When LiYbTe2 (R-3m) is calculated with GGA-PBEsol, the unit-cell volume (hexagonal axes) is 320.6 Å³ and the number of formula units Z is 3.
We ran r²SCAN+rVV10 on CeSbNSe2 (P4/nmm, No. 129) and found that its unit-cell volume (10 atoms) is 229.0 Å³.
We ran r²SCAN+rVV10 on CuTlAs (P4/nmm, No. 129) and found that its unit-cell volume is 127.6 Å³ and its number of atoms in the cell is 6.
When Cs2K2OI2 (I4/mmm, No. 139) is calculated with r²SCAN, the unit-cell volume (14 atoms) is 566.9 Å³.